crystal & symmetry & case & functional & remark & result \\
\hline
Cs2I3O8(IO3) & P63, No. 173 & - & DFT (r2SCAN) & - & energy of formation -0.71 eV per atom \\
MgNi5P3 & Cmcm, No. 63 & - & DFT (r2SCAN) & - & field gradient Vzz (Mg) -0.29 ×10²¹ V/m²; field gradient's asymmetry (Mg) 0.67; quadrupole coupling size (Mg) 1.42 MHz; highest NQR line (Mg) 0.397 MHz \\
Heusler MnCo2Ge & - & -1.5% (001) biaxial strain & DFT (r2SCAN) & - & lowest optical phonon at the zone centre (negative if imaginary) 221.4 cm⁻¹ \\
KSc2F7 & Cmmm, No. 65 & - & DFT (r2SCAN) & - & volume 14.0 Å³ per atom \\
AgAsS2 & R-3, No. 148 & - & DFT (r2SCAN) & - & hole mass (in the ab plane) 1.6 m_e; hole mass (along c) 3.1 m_e \\
PtInSn & F-43m & - & DFT (r2SCAN) & - & bulk modulus 108 GPa \\
BaGeSiS4 & P21/m, No. 11 & point defect La_Ba, growth conditions most conducive to defect formation & r2SCAN+rVV10 with HSE06 band edges & further charges may be stable & formation energy with Fermi level in mid gap 0.87 eV \\
Pm-3m PrHg(100) on P-4m2 InGaAs2(001) [zincblende (100)] & - & - & r2SCAN+rVV10 & - & shortest distance across 2.78 Å; interface dipole -0.801 eV \\